crystal, space group, method, result
cubic CsSnI3, Pm-3m, PET-MAD-S 1.6 (machine-learned potential), cell volume V 240.9 Å³; number of formula units Z 1
TiSiC2, P3m1, PBEsol, cell volume V (12 atoms) 139.4 Å³
GeOsSe, Pmn21, r²SCAN+rVV10, cell volume V (Z = 2) 103.6 Å³
VO2, Pa-3, PBE, cell volume V (12 atoms) 110.3 Å³
FeCrO2(OH)2, P21, r²SCAN+U, cell volume V 129.6 Å³; number of formula units Z 2
Zr2Cd, I4/mmm, BLYP, cell volume V (Z = 2) 141.3 Å³
Al4Se3Po2, C2/m, HSE12s, cell volume V (Z = 2) 421.1 Å³
zinc-blende SiGe, -, PET-MAD-S 1.6 (machine-learned potential), cell volume V 171.3 Å³; number of formula units Z 4; volume per atom 21.41 Å³
Ga2SiSe, Aem2, r²SCAN, cell volume V (32 atoms) 742.2 Å³
ZrCoNi6, P4/mmm, HISS, cell volume V (Z = 1) 97.91 Å³; volume per atom 12.24 Å³
MgInZrN3, Pm, r²SCAN, cell volume V (72 atoms) 923.0 Å³; volume per atom 12.82 Å³
BiClF2, R3m, r²SCAN+rVV10, cell volume V (hexagonal axes) 217.3 Å³; number of atoms in the cell 12; volume per atom 18.11 Å³